Computed values

| crystal | space group | theory | result |
|---|---|---|---|
| CaSr₅As₄P₂ | Amm2, #38 | MACE-MPA-0 (machine-learned potential) | cell volume V (Z = 2) 702.7 Å³ |
| Cd₃HgSe₂Te₂ | Amm2, #38 | r2SCAN | cell volume V 513.3 Å³; number of formula units Z 2; volume per atom 32.08 Å³ |
| Sn15SiO32 | Fmmm | B3LYP | cell volume V (192 atoms) 2314 Å³ |
| AuBaO₂ | P6₃/mmc, #194 | MACE-MPA-0 (machine-learned potential) | cell volume V (8 atoms) 191.2 Å³ |
| rock-salt silver chloride | Fm3̄m, #225 | LDA | cell volume V (Z = 4) 156.3 Å³ |
| In₂MnCuTe₄ | I4̄2m, #121 | r²SCAN+rVV10 | cell volume V (16 atoms) 511.8 Å³ |
| RhIr₂ | P3̄m1, #164 | vdW-DF | cell volume V 44.78 Å³; number of formula units Z 1 |
| Zn₆Cd₂SeSTe₆ | Cm, #8 | HSE06 | cell volume V 912.1 Å³; number of formula units Z 2 |